Calculated properties

| compound | symmetry | system | functional | remark | energy barrier for dissociating gaseous CH₄ on the surface (r²SCAN) [eV] | r2SCAN activation energy for dissociation of adsorbed CH₄ [eV] | CH₄ dissociation TS energy (r2SCAN) [eV] |
|---|---|---|---|---|---|---|---|
| Cd₂Mn₃O₈ | C2/m, No. 12 | (100) surface | r2SCAN meta-GGA | on (100), C next to Cd, H to Cd and O | 0.94 | 1.13 | 0.94 |
| Y2HfRu | Pnma | (010) surface | r2SCAN meta-GGA | on (010), next to Y | 0.42 | 0.59 | 0.42 |